{"formula": "Sn2Au2La", "sg": "P4/nmm, no. 129", "xc": "DFT (r2SCAN)", "formation energy per atom [eV atom⁻¹]": -0.67}
{"formula": "Sr2V2O7 (distrontium divanadate)", "sg": "C2/m, no. 12", "xc": "DFT (r2SCAN)", "electron mass 17° off the [10−1] direction [m₀]": 2.6, "electron mass 7° off the [101] direction [m₀]": 3.8, "electron effective mass along the b axis [m₀]": 16}
{"formula": "EuClF (europium(II) chloride fluoride)", "sg": "P4/nmm, no. 129", "xc": "DFT (r2SCAN)", "pressure derivative of the band gap [meV/GPa]": -59.0, "theoretical volume deformation potential of the band gap aV [eV]": 3.30, "theoretical slope of the minimum direct gap vs. ln(V/V0) [eV]": 3.23, "normalized volume derivative of the magnetic moment, (V/M)(dM/dV)": 0.01, "B [GPa]": 55.9}
{"formula": "Ga4Ni3Sr3", "sg": "R3m, no. 160", "xc": "DFT (r2SCAN)", "electric field gradient (EFG) Vzz at strontium nuclei [×10²¹ V/m²]": -7.45, "Sr-site field-gradient asymmetry parameter": 0.16, "size of the Sr NMR quadrupolar coupling CQ [MHz]": 55.0, "highest NQR transition frequency for Sr [MHz]": 9.14, "electric field gradient (EFG) Vzz at nickel nuclei [×10²¹ V/m²]": 1.55, "Ni-site field-gradient asymmetry parameter": 0.85}
{"formula": "Cs2AgSbCl6 double perovskite", "sg": "Fm-3m", "xc": "r2SCAN+rVV10", "compression modulus [GPa]": 32}
{"formula": "GaZn3Mg4Ba2", "sg": "P-4m2, no. 115", "xc": "DFT (r2SCAN)", "size of the Ga NMR quadrupolar coupling CQ [MHz]": 25.3, "highest NQR transition frequency for Ga [MHz]": 12.6}
{"formula": "Im-3m Cr(110) on C2/m As2Te3(001)", "xc": "r2SCAN+rVV10", "minimum atom–atom distance between film and substrate [Å]": 2.51, "dipole potential step across the interface [eV]": 0.87}
{"formula": "Pm-3n Mo3Ge(100) on P21/c LaVO4(001)", "xc": "r2SCAN+rVV10 with HSE06 band edges", "remark": "this method failed a lab check: a barrier's change between two metals on one substrate", "Schottky barrier Φn [eV]": 0.77, "Schottky barrier Φp [eV]": 4.35}
{"formula": "trigonal GeO2(10-10)/TiS2(0001)", "xc": "r2SCAN+rVV10", "minimum atom–atom distance between film and substrate [Å]": 1.66}
{"formula": "AuRhLa", "sg": "Pmma, no. 51", "xc": "DFT (r2SCAN)", "electric field gradient (EFG) Vzz at lanthanum nuclei [×10²¹ V/m²]": 3.88, "La-site field-gradient asymmetry parameter": 0.95, "size of the La NMR quadrupolar coupling CQ [MHz]": 19.3, "highest NQR transition frequency for La [MHz]": 3.74, "electric field gradient (EFG) Vzz at rhodium nuclei [×10²¹ V/m²]": 4.11}
{"formula": "Ni7Ti5", "sg": "P-3m1, no. 164", "xc": "DFT (r2SCAN)", "net magnetization [μB per atom]": 0.00}
{"formula": "Zn2Y3Ge4", "sg": "C2/m, no. 12", "xc": "DFT (r2SCAN)", "imaginary part of the interband dielectric function at 0.5 eV": 37, "imaginary part of the interband dielectric function at 0.75 eV": 39, "imaginary part of the interband dielectric function at 1 eV": 36, "imaginary part of the interband dielectric function at 1.25 eV": 29, "imaginary part of the interband dielectric function at 1.5 eV": 25, "imaginary part of the interband dielectric function at 2 eV": 21}
{"formula": "NiSrSeO6", "sg": "P312, no. 149", "case": "at 4 GPa", "xc": "HSE06+BSE", "energy of the lowest optically active exciton [eV]": 2.281}
{"formula": "TlScSe2", "sg": "R-3m", "xc": "r2SCAN+rVV10", "electric field gradient (EFG) Vzz at thallium nuclei [×10²¹ V/m²]": -8.15, "Tl-site field-gradient asymmetry parameter": 0.00, "electric field gradient (EFG) Vzz at scandium nuclei [×10²¹ V/m²]": -0.008, "Sc-site field-gradient asymmetry parameter": 0.00, "size of the Sc NMR quadrupolar coupling CQ [MHz]": 0.043, "highest NQR transition frequency for Sc [MHz]": 0.009}
{"formula": "CdPdHf2Mg2B6", "sg": "P3m1, no. 156", "xc": "DFT (r2SCAN)", "crystallographic density Dx [g/cm3]": 7.97, "energy relative to the most stable decomposition products [meV/atom]": 76, "cohesive energy Ec [eV atom⁻¹]": 5.50, "electronic DOS g(EF) [per eV per atom]": 0.19}
{"formula": "MgBaO2", "sg": "P3121, no. 152", "xc": "DFT (r2SCAN)", "crystallographic density Dx [g/cm3]": 4.74, "energy relative to the most stable decomposition products [meV/atom]": 55, "cohesive energy Ec [eV atom⁻¹]": 5.17}